First-principles data

Formula, Theory, Remark, Film's through-thickness static dielectric constant κ
Aea2 Si2CN4(100) on Fm-3m Ni(110), r²SCAN+rVV10, this method missed its lab check, 5.12